r²SCAN+U run on Ca2SnVO6 (space group P21/c, No. 14) finished: avg. spin mag. moment per V (own + induced) = 1 μ_B